Simulation summary

Crystal  Space group  System  Method  Result
CO (211) surface  Pnma  -  r2SCAN+rVV10  surface energy σ 0.06 J/m²
potassium mercury oxide K$_6$Hg$_3$O  C2/m  -  DFT (PBEsol)  density of states within about 0.2 eV of the Fermi energy 0.525 states/eV per atom
AsTe$_3$V$_3$  P6$_3$/m  -  DFT (r2SCAN)  energy above the convex hull 38 meV per atom; cohesive energy (E$_{coh}$) 3.95 eV/atom; D$_{calc}$ 5.96 g cm⁻³; formation energy per atom including spin-orbit coupling -0.559 eV/atom
Ba2WO5  Pnma  (101) surface, ending in 2 O over Ba, from the bulk band edges  DFT (r2SCAN)  surface ionisation energy 4.91 eV
BGe$_3$Hf$_5$ (10$\bar{1}$0) surface  P6$_3$/mcm  -  DFT (r2SCAN)  surface energy σ 1.73 J/m²
ScIrSn$_2$ intermetallic  Cmcm  -  DFT (r2SCAN)  unscreened Drude ħω_p 2.84 eV; lowest unscreened intraband plasma energy over electric-field directions 2.53 eV; position of the lowest plasmon resonance 15.60 eV; solar absorptance of an opaque sample 45 %; visible light transmittance of a 10 nm film 22 %; energy width ΔE of the hyperbolic window 0.00 eV
GeO$_4$Ti  I$\bar{4}$  +1.5% (001) biaxial strain, out-of-plane dimension fixed  hybrid DFT (HSE06)  avg. NN distance r$_{NN}$ 1.743 Å; shortest O–neighbor distance in the first coordination shell 1.734 Å; maximum distance from O to its first-shell neighbors 1.791 Å
In$_{0.4375}$Ga$_{0.5625}$As$_{0.5625}$P$_{0.4375}$/Al$_{0.4375}$Ga$_{0.5625}$As, strained to AlP$_{0.6875}$Sb$_{0.3125}$ (001)  -  -  HSE06 + spin-orbit coupling  CBO (Al$_{0.4375}$Ga$_{0.5625}$As − In$_{0.4375}$Ga$_{0.5625}$As$_{0.5625}$P$_{0.4375}$) 0.465 eV; VBO (In$_{0.4375}$Ga$_{0.5625}$As$_{0.5625}$P$_{0.4375}$ − Al$_{0.4375}$Ga$_{0.5625}$As) 0.119 eV; theoretical bandgap of In$_{0.4375}$Ga$_{0.5625}$As$_{0.5625}$P$_{0.4375}$ 1.264 eV; theoretical bandgap of Al$_{0.4375}$Ga$_{0.5625}$As 1.848 eV